First-principles data

- YPt2In7 intermetallic (I4/mmm, no. 139): r2SCAN magnetic moment 0.00 μB/formula unit